DFT results

formula	symmetry	theory	result
ordered Hf₀.₂₅Ti₀.₇₅FeSb	P-43m, No. 215	r²SCAN	magnetic moment 0.3 μB/atom
Fe3CoAl4	I4/mmm	r²SCAN	formation enthalpy -0.3 eV/atom